TaNiTe₅ in Cmcm by r2SCAN+rVV10 (remark: without LO-TO splitting) → highest zone-center phonon 231 cm-1